First-principles data

According to HSE06+SOC, mobile holes (h⁺) in Li3AuS2 (#72) has a Seebeck coefficient at 900 K (doping 1e+18 per cm³) of 640 μV/K, a Seebeck coefficient at 900 K (doping 1e+19 per cm³) of 443 μV/K, a Seebeck coefficient at 900 K (doping 1e+20 per cm³) of 256 μV/K and a Seebeck coefficient at 900 K (doping 1e+21 per cm³) of 98 μV/K.
At the r²SCAN shifted to the HSE06 gap level, CsRbZnF5 (#47) shows a refractive index at 589 nm (along a) of 1.43, a refractive index at 589 nm (along b) of 1.88 and a refractive index at 589 nm (along c) of 1.80.
According to r²SCAN+U, Sr2CuFeO6 (#123) has a states at the Fermi level of 0.39 per eV per atom.
At the r²SCAN+U level, Na2Fe(HPO3)2 (#62) shows an energy above hull of 0.0 meV/atom and a density of 2.87 g/cm³.
At the DFT (r2SCAN) level, MgHf3N4 (#194) shows a volume of 11.4 Å³ per atom.
According to DFT (r2SCAN), the (100) face of KH2NiPO5 (#31) (8.3-Å-thick slab) has a surface electron affinity of 3.46 eV.
According to DFT (r2SCAN), MnRu2 (C2/m) (remark: metallic, and in good metals electrons carry most of the heat) has a bulk over shear modulus of 1.66, a longitudinal sound speed of 5.97 km/s, a transverse sound speed of 3.45 km/s, a mean sound speed of 3.83 km/s, a Debye temperature of 479 K and a minimum lattice thermal conductivity of 1.3 W/(m K).
At the DFT (r2SCAN) level, Y2Ni3Al9 (C2/c) shows a states at the Fermi level of 0.43 per eV per atom.
According to DFT (r2SCAN), a random alloy of Hf0.375Zr0.625O2 (Pbca) has a mixing energy of 0.4 meV/atom, an interaction parameter of 0.005 eV per shared site, a density of 7.70 g/cm³ and a volume above Vegard's law of 0.0 %.
According to OFR2, Cr3PdN (#221) has a volume of 11.6 Å³ per atom.
At the DFT (r2SCAN) level, Fe2RhPt8 (C2/m) shows a resistivity times mean free path along worst axis of 17.7 ×10⁻¹⁶ Ω m² and a spin polarisation of current of 25 %.
According to hybrid DFT (HSE06), C on O's site in Al2Mo3O12 (Pbcn) (site 8d at 0.02 0.18 0.42) (remark: further charges may be stable) has a transition level above valence band (+4/+3) of 0.77 eV, a transition level below conduction band (+4/+3) of 4.51 eV, a transition level above valence band (+3/+2) of 1.79 eV, a transition level below conduction band (+3/+2) of 3.50 eV, a transition level above valence band (+2/+1) of 2.08 eV and a transition level below conduction band (+2/+1) of 3.20 eV.
At the DFT (r2SCAN) level, Sc2ZrRu3Si3 (#38) shows a net magnetic moment of 0.01 μB per atom.
At the PBEsol+SOC level, Nb3Ir (#223) shows a resistivity at 300 K of 52.0 μΩ cm.
According to DD-RSH-CAM, a Sb_Sn center in LiNbO3-type ZnSnO3 has a transition level above valence band (+1/0) of 4.36 eV and a transition level below conduction band (+1/0) of 0.01 eV.
At the DFT (r2SCAN) level, Ru substituting for Ir in IrSn (P-3m1) (1 in 18) shows a lattice constant a of 3.979 Å, a lattice constant c of 5.657 Å, a mean distance from the doped site to its 8 nearest neighbours of 2.736 Å and a change in volume per atom of -0.129 %.